Computed values

- Si2CN4(100) (Aea2) grown on TiAl(101) (P4/mmm): r2SCAN+rVV10 (remark: this method missed its lab check) out-of-plane ε∞ of the film 2.89